Nb6Mo5Pt [Immm] by Meep, on r²SCAN → contrast of the mask's dense lines 90.4 %, mask's difference in best focus between two pitches 13.2 nm